{"compound": "Y5Mo2C7", "space_group": "Cmmm", "method": "r2SCAN meta-GGA", "shear modulus [GPa]": 82.4, "Young's modulus [GPa]": 209, "Poisson ratio": 0.27, "density [g/cm³]": 5.85, "hydrostatic bulk modulus [GPa]": 148, "universal anisotropy index": 1.1}
{"compound": "CaLaGaO4", "space_group": "Pnma", "method": "r2SCAN meta-GGA", "thermal pressure at 300 K (a) [MPa/K]": 2.1, "thermal pressure at 300 K (b) [MPa/K]": 2.2, "thermal pressure at 300 K (c) [MPa/K]": 2.3}
{"compound": "YRhGa", "space_group": "Pnma", "method": "r2SCAN meta-GGA", "formation energy [eV/atom]": -0.95}
{"compound": "Lu2YAlO6", "space_group": "R-3", "system": "fixed La2YAlO6 cell", "method": "DFT (PBEsol)", "lowest optical phonon at the zone centre (negative if imaginary) [cm⁻¹]": 121.9}
{"compound": "Pnma SnS(100) on P42/mnm SnO2(110)", "method": "r²SCAN+rVV10", "work of separation [J/m²]": 0.667, "shortest distance across [Å]": 2.11, "interface dipole [eV]": -1.79}
{"compound": "CaGe(BO3)2", "space_group": "C2/c", "method": "r2SCAN meta-GGA", "mean Bader basin volume (Ca) [Å³]": 11.8, "mean Bader basin volume (Ge) [Å³]": 6.0, "mean Bader basin volume (B) [Å³]": 1.5, "mean Bader basin volume (O) [Å³]": 13.5}
{"compound": "CeNbO4", "space_group": "I41/amd", "method": "r2SCAN meta-GGA", "formation energy [eV/atom]": -3.31}
{"compound": "YPtCuSn2", "space_group": "I-4m2", "method": "r2SCAN meta-GGA", "field gradient Vzz (Sn) [×10²¹ V/m²]": 7.46, "field gradient's asymmetry (Sn)": 0.62}
{"compound": "C10H18O7", "space_group": "P21", "method": "r²SCAN+rVV10", "electron density of states mass [m_e]": 5.7, "effective density of conduction states at 300 K [per cm³]": 3.4e+20, "distance to the next conduction band [eV]": 0.03, "hole mass [m_e]": 30, "hole density of states mass [m_e]": 17, "effective density of valence states at 300 K [per cm³]": 1.8e+21}
{"compound": "alpha-Sr2V2O7", "system": "temp. 300 K", "method": "r2SCAN meta-GGA", "lattice thermal conductivity [W/(m K)]": 1.1, "isotopically pure lattice thermal conductivity [W/(m K)]": 1.1, "lattice thermal conductivity in 100 nm grains [W/(m K)]": 1.0, "lattice thermal diffusivity [mm²/s]": 0.50, "isochoric heat capacity [MJ/(m³ K)]": 2.15, "heat capacity weighted anharmonic linewidth percent of frequency": 3.9}
{"compound": "Zr5Co2Au2", "space_group": "Cmce", "method": "r2SCAN meta-GGA", "states at Fermi level with spin-orbit coupling [per eV per atom]": 0.86}
{"compound": "beta-PbO", "system": "+1% (100) biaxial strain, out-of-plane dimension fixed", "method": "rVV10", "lowest optical phonon at the zone centre (negative if imaginary) [cm⁻¹]": 13.16}
{"compound": "Mn6TiO12", "space_group": "P-1", "method": "r²SCAN+U", "nearest neighbours (Mn–O) [Å]": 1.87, "nearest neighbours (Ti–O) [Å]": 1.88}
{"compound": "Sc2In2N", "space_group": "R-3m", "method": "r2SCAN meta-GGA", "resistivity at 300 K (a) [μΩ cm]": 16, "resistivity at 300 K (c) [μΩ cm]": 86}
{"compound": "TlAgBe2F6", "space_group": "C2/c", "method": "r2SCAN meta-GGA", "energy above hull [meV/atom]": 24, "cohesive energy [eV/atom]": 4.50, "density [g/cm³]": 5.22, "formation energy with spin-orbit coupling [eV/atom]": -2.699}
{"compound": "NbS", "space_group": "P-6m2", "method": "rev-vdW-DF2", "lowest optical phonon at the zone centre (negative if imaginary) [cm⁻¹]": 353.9}
{"compound": "AgGaGeSe4", "space_group": "I-4", "system": "temp. 300 K", "method": "r²SCAN+rVV10", "lattice thermal conductivity (a) [W/(m K)]": 2.0, "lattice thermal conductivity (b) [W/(m K)]": 2.0, "lattice thermal conductivity (c) [W/(m K)]": 2.2}
{"compound": "Ag3TiTe4", "space_group": "P-43m", "method": "r²SCAN+rVV10", "states at the Fermi level [per eV per atom]": 1.02}
{"compound": "NaAlGe", "space_group": "P4/nmm", "system": "(001) slab, top layer Na, then Ge", "method": "r2SCAN meta-GGA", "work function [eV]": 2.07}
{"compound": "ScAg2O4", "space_group": "I41/a", "system": "under uniaxial strain of +0.75% in the [001] direction", "method": "PET-MAD-S 1.6 (machine-learned potential)", "volume [Å³/atom]": 11.5}
{"compound": "rhombohedral Al4C3", "space_group": "R-3m", "system": "+1.8% shear strain between [0001] and [11-20]", "method": "r2SCAN meta-GGA", "lowest optical phonon at the zone centre (negative if imaginary) [cm⁻¹]": 177.5, "mean electronic relative permittivity": 7.245, "long-wavelength refractive index (mean over directions)": 2.692, "measured": "unstrained Al4C3 (hexagonal, R-3m): refractive index 2.7 (at 589 nm)"}
{"compound": "MgAgCu2", "space_group": "I4/mmm", "method": "HSE06 hybrid DFT", "lowest optical phonon at the zone centre (negative if imaginary) [cm⁻¹]": 120.9}
{"compound": "Sc2FePt3Si4", "space_group": "P-4m2", "method": "r²SCAN + SOC", "orbital moments (spins along a, Sc) [μB]": -0.002, "orbital moments (spins along a, Fe) [μB]": 0.081, "orbital moments (spins along b, Fe) [μB]": 0.072}
{"compound": "La3WO6(BO3)", "space_group": "P63", "system": "conduction electrons", "method": "HSE06 + SOC", "Seebeck coefficient at 600 K (doping 1e+18 per cm³) [μV/K]": -728, "Seebeck coefficient at 600 K (doping 1e+19 per cm³) [μV/K]": -530, "Seebeck coefficient at 600 K (doping 1e+20 per cm³) [μV/K]": -332, "Seebeck coefficient at 600 K (doping 1e+21 per cm³) [μV/K]": -136}